Computed values

## Fe<sub>5</sub>Ge in P-3m1, (11-20)-oriented surface, 4.0 Å film
PBEsol+DMFT results
largest lasting magnetic moment of any d shell in the paramagnetic regime: 2.305 μ_B
highest instantaneous on-site magnetic moment of the d electrons: 2.619 μ_B